We ran SevenNet-l3i5 (machine-learned potential) on cuprostibite (dicopper antimonide) and found that its unit cell volume is 98.77 Å³ and its number of formula units Z is 2.

When Au2Pd2Sr2SiGe3 (C2) is calculated with DFT (LDA), the conventional cell volume is 387.2 Å³ and the number of formula units Z is 2.

When AcCmIn2Po4 (I-4m2) is calculated with DFT (r2SCAN), the unit cell volume is 623.8 Å³ and the number of atoms in the cell is 16.

We ran DFT (r2SCAN) on Fe5Sr5O14 (C2/m) and found that its conventional cell volume (48 atoms) is 573.6 Å³.

We ran r2SCAN+rVV10 on TcTl2I2Cl4 (C2/m) and found that its volume of the unit cell is 536.0 Å³, its number of formula units Z is 2 and its volume per atom is 29.78 Å³.

We ran DFT-PBE on NaTl-type InNa and found that its unit cell volume (16 atoms) is 410.7 Å³.

We ran DFT-PBEsol on PbNi5As (P4/mmm) and found that its cell volume is 91.49 Å³ and its number of formula units Z is 1.

When GaCrHF7 (Pc) is calculated with r2SCAN+U, the unit cell volume is 231.6 Å³, the number of atoms in the cell is 20 and the volume per atom is 11.58 Å³.

When Sn3S5Se (P3m1) is calculated with r2SCAN+D3(BJ), the unit cell volume is 205.9 Å³ and the number of atoms in the cell is 9.

We ran PET-OMAD-S+D3(BJ) (machine-learned potential) on ZnBr2 (R-3m) and found that its volume of the unit cell (hexagonal axes) is 209.8 Å³, its number of atoms in the cell is 9 and its volume per atom is 23.31 Å³.

We ran r2SCAN+rVV10 on C11H13ClF3N3O4S3 (Cc) and found that its volume of the conventional unit cell (Z = 4) is 1642 Å³.

We ran rVV10 on TiHfSe2Te2 (P-3m1) and found that its cell volume is 159.0 Å³, its number of formula units Z is 1 and its volume per atom is 26.50 Å³.

We ran HSE06+D3 on Ni3MgC (Pm-3m) and found that its cell volume V is 51.90 Å³ and its number of atoms in the cell is 5.

When SnGa3KP4 (P3m1) is calculated with r2SCAN+rVV10, the cell volume is 204.8 Å³, the number of formula units Z is 1 and the volume per atom is 22.75 Å³.

We ran DFT (r2SCAN) on Ba2RhTaO6 (Fm-3m) and found that its volume of the conventional unit cell is 531.6 Å³ and its number of atoms in the cell is 40.

When Tl4OBr2 (P21/m) is calculated with DFT (r2SCAN), the cell volume (14 atoms) is 413.3 Å³.

We ran DFT (r2SCAN) on Cu3Mg3Ca (P63/m) and found that its volume of the unit cell is 270.8 Å³, its number of formula units Z is 2 and its volume per atom is 19.34 Å³.

We ran r2SCAN+rVV10 on Cu2As (P4/nmm) and found that its volume of the unit cell (6 atoms) is 82.84 Å³.

When AlMo2WC2 (P63/mmc) is calculated with DFT-PBEsol, the unit-cell volume (12 atoms) is 147.4 Å³.

We ran PET-MAD-S 1.6 (machine-learned potential) on Sn2Ge3 (R-3m) and found that its cell volume V (hexagonal axes, 30 atoms) is 837.2 Å³ and its volume per atom is 27.91 Å³.

We ran DFT-PBEsol on MgZnO2 (P3m1) and found that its unit-cell volume (4 atoms) is 47.33 Å³.

When C15 Ir2La is calculated with PET-OMat (a learned potential that was trained on PBE), at its own relaxed structure and not DFT's, the unit cell volume (Z = 8) is 463.4 Å³ and the volume per atom is 19.31 Å³.

We ran hybrid DFT (HSE06) on Sr2BeF6 (P-3m1) and found that its unit cell volume (Z = 1) is 103.1 Å³.

We ran MACE-MPA-0 (machine-learned potential) on Ni3Cu3Pt2 (Fmmm) and found that its unit cell volume is 401.0 Å³, its number of atoms in the cell is 32 and its volume per atom is 12.53 Å³.

When In4ZnCdLi4Se4S6 (P21/m) is calculated with r2SCAN+rVV10, the unit cell volume is 953.6 Å³ and the number of atoms in the cell is 40.

When V2Zn4O9 (P-3c1) is calculated with DFT (r2SCAN), the conventional cell volume is 302.1 Å³, the number of atoms in the cell is 30 and the volume per atom is 10.07 Å³.

We ran DFT-PBEsol on Pb5SSe2Te2 (R3m) and found that its unit cell volume (hexagonal axes) is 891.4 Å³ and its number of formula units Z is 3.

We ran DFT (LDA) on BiTiSn2O6 (Fm-3m) and found that its unit-cell volume is 542.1 Å³ and its number of atoms in the cell is 40.

When In2LiNa (F-43m) is calculated with DFT-PBE, the unit-cell volume (16 atoms) is 372.3 Å³.

We ran optB88-vdW on Pt4SeS3 (I-42m) and found that its cell volume V is 319.3 Å³, its number of atoms in the cell is 16 and its volume per atom is 19.95 Å³.

When Zn3Hg2CdO6 (Cm) is calculated with PET-OMat-S (machine-learned potential), the cell volume is 357.3 Å³ and the number of atoms in the cell is 24.

When PtIr8 (I4/mmm) is calculated with hybrid DFT (HSE06), the volume of the unit cell is 253.9 Å³, the number of formula units Z is 2 and the volume per atom is 14.11 Å³.